triclinic NiBiO₃ / r2SCAN+U / maximum phonon wavenumber 582 cm⁻¹ / maximum longitudinal phonon frequency at the Gamma point 576 cm⁻¹ / mean vibrational frequency 306 cm⁻¹ / equivalent Debye temperature for the first phonon frequency moment 587 K / width of the widest forbidden frequency range between phonon bands 0 cm⁻¹ / ZPE 56.9 meV/atom
OsSb2 (space group Pnnm) / r2SCAN / maximum phonon wavenumber 238 cm⁻¹ / maximum longitudinal phonon frequency at the Gamma point 238 cm⁻¹ / mean vibrational frequency 155 cm⁻¹ / equivalent Debye temperature for the first phonon frequency moment 298 K / width of the widest forbidden frequency range between phonon bands 0 cm⁻¹ / ZPE 28.9 meV/atom
HoLiS₂ (space group #166) / r2SCAN / maximum phonon wavenumber 363 cm⁻¹ / maximum longitudinal phonon frequency at the Gamma point 362 cm⁻¹ / mean vibrational frequency 191 cm⁻¹ / equivalent Debye temperature for the first phonon frequency moment 366 K / width of the widest forbidden frequency range between phonon bands 0 cm⁻¹ / ZPE 35.5 meV/atom
In₂CaAs₂ (space group #166) / r2SCAN+rVV10 (remark: may be too low, without LO-TO splitting) / maximum phonon wavenumber 231 cm⁻¹
V₂Mn₂MgO₈ (space group #38) / r2SCAN+U / maximum phonon wavenumber 971 cm⁻¹ / maximum longitudinal phonon frequency at the Gamma point 971 cm⁻¹ / mean vibrational frequency 378 cm⁻¹ / equivalent Debye temperature for the first phonon frequency moment 725 K / width of the widest forbidden frequency range between phonon bands 119 cm⁻¹ / ZPE 70.3 meV/atom
Mn3Co4Ga (space group I4/mmm) / r2SCAN / maximum phonon wavenumber 328 cm⁻¹ / mean vibrational frequency 225 cm⁻¹ / equivalent Debye temperature for the first phonon frequency moment 431 K / width of the widest forbidden frequency range between phonon bands 0 cm⁻¹ / ZPE 41.8 meV/atom / constant-volume specific heat (Cv, 298 K) 0.383 J/(g K)
V₂Tl₄O₇ (space group #164) / r2SCAN / maximum phonon wavenumber 904 cm⁻¹ / maximum longitudinal phonon frequency at the Gamma point 902 cm⁻¹ / mean vibrational frequency 282 cm⁻¹ / equivalent Debye temperature for the first phonon frequency moment 541 K / width of the widest forbidden frequency range between phonon bands 252 cm⁻¹ / ZPE 52.4 meV/atom
CaCuAs2O7 (space group P21/c) / r2SCAN / maximum phonon wavenumber 938 cm⁻¹ / mean vibrational frequency 390 cm⁻¹ / equivalent Debye temperature for the first phonon frequency moment 747 K / width of the widest forbidden frequency range between phonon bands 196 cm⁻¹ / ZPE 72.5 meV/atom / constant-volume specific heat (Cv, 298 K) 0.552 J/(g K)
CuAgF₃ (space group #2) / r2SCAN / maximum phonon wavenumber 534 cm⁻¹ / maximum longitudinal phonon frequency at the Gamma point 534 cm⁻¹ / mean vibrational frequency 211 cm⁻¹ / equivalent Debye temperature for the first phonon frequency moment 404 K / width of the widest forbidden frequency range between phonon bands 0 cm⁻¹ / ZPE 39.2 meV/atom
Ta₂MgBa₃O₉ (space group #164) / r2SCAN / maximum phonon wavenumber 820 cm⁻¹ / maximum longitudinal phonon frequency at the Gamma point 813 cm⁻¹ / mean vibrational frequency 311 cm⁻¹ / equivalent Debye temperature for the first phonon frequency moment 596 K / width of the widest forbidden frequency range between phonon bands 48 cm⁻¹ / ZPE 57.8 meV/atom
SnCrLiS₄ (space group #74) / r2SCAN / maximum phonon wavenumber 421 cm⁻¹ / maximum longitudinal phonon frequency at the Gamma point 413 cm⁻¹ / mean vibrational frequency 247 cm⁻¹ / equivalent Debye temperature for the first phonon frequency moment 474 K / width of the widest forbidden frequency range between phonon bands 0 cm⁻¹ / ZPE 46.0 meV/atom
FeScSi (space group #62) / r2SCAN / maximum phonon wavenumber 398 cm⁻¹ / mean vibrational frequency 240 cm⁻¹ / equivalent Debye temperature for the first phonon frequency moment 460 K / width of the widest forbidden frequency range between phonon bands 43 cm⁻¹ / ZPE 44.6 meV/atom / constant-volume specific heat (Cv, 298 K) 0.515 J/(g K)
rock-salt PrN (space group #225) / r2SCAN (remark: has imaginary modes; may be too low, without LO-TO splitting) / maximum phonon wavenumber 529 cm⁻¹
IrScFeO₆ (space group #163) / r2SCAN+U (remark: may be too low, without LO-TO splitting) / maximum phonon wavenumber 710 cm⁻¹
HfPtNiO₆ (space group #102) / r2SCAN+U (remark: may be too low, without LO-TO splitting) / maximum phonon wavenumber 776 cm⁻¹
BaIBr (space group #62) / r2SCAN+rVV10 / maximum phonon wavenumber 154 cm⁻¹ / maximum longitudinal phonon frequency at the Gamma point 154 cm⁻¹ / mean vibrational frequency 82 cm⁻¹ / equivalent Debye temperature for the first phonon frequency moment 157 K / width of the widest forbidden frequency range between phonon bands 0 cm⁻¹ / ZPE 15.2 meV/atom
RhY₂Si₂ (space group #12) / r2SCAN / maximum phonon wavenumber 375 cm⁻¹ / mean vibrational frequency 198 cm⁻¹ / equivalent Debye temperature for the first phonon frequency moment 381 K / width of the widest forbidden frequency range between phonon bands 47 cm⁻¹ / ZPE 36.9 meV/atom / constant-volume specific heat (Cv, 298 K) 0.340 J/(g K)
AlCd₂AgO₄ (space group #121) / r2SCAN (remark: may be too low, without LO-TO splitting) / maximum phonon wavenumber 755 cm⁻¹
petalite (AlLiSi₄O₁₀) / r2SCAN / maximum phonon wavenumber 1280 cm⁻¹ / maximum longitudinal phonon frequency at the Gamma point 1280 cm⁻¹ / mean vibrational frequency 539 cm⁻¹ / equivalent Debye temperature for the first phonon frequency moment 1035 K / width of the widest forbidden frequency range between phonon bands 203 cm⁻¹ / ZPE 100.3 meV/atom
LiNbO3-type ZnPbO₃ / r2SCAN (remark: may be too low, without LO-TO splitting) / maximum phonon wavenumber 595 cm⁻¹
FeSrF₆ (space group #166) / r2SCAN+U (remark: has imaginary modes; may be too low, without LO-TO splitting) / maximum phonon wavenumber 621 cm⁻¹
VTlO₃ (space group #57) / r2SCAN / maximum phonon wavenumber 982 cm⁻¹ / maximum longitudinal phonon frequency at the Gamma point 982 cm⁻¹ / mean vibrational frequency 326 cm⁻¹ / equivalent Debye temperature for the first phonon frequency moment 625 K / width of the widest forbidden frequency range between phonon bands 152 cm⁻¹ / ZPE 60.6 meV/atom
VMnCuO₄ (space group #63) / r2SCAN+U / maximum phonon wavenumber 862 cm⁻¹ / maximum longitudinal phonon frequency at the Gamma point 860 cm⁻¹ / mean vibrational frequency 333 cm⁻¹ / equivalent Debye temperature for the first phonon frequency moment 638 K / width of the widest forbidden frequency range between phonon bands 189 cm⁻¹ / ZPE 61.9 meV/atom
Ba5Al5Pb (space group P-6m2) / r2SCAN / maximum phonon wavenumber 309 cm⁻¹ / mean vibrational frequency 129 cm⁻¹ / equivalent Debye temperature for the first phonon frequency moment 247 K / width of the widest forbidden frequency range between phonon bands 44 cm⁻¹ / ZPE 24.0 meV/atom / constant-volume specific heat (Cv, 298 K) 0.255 J/(g K)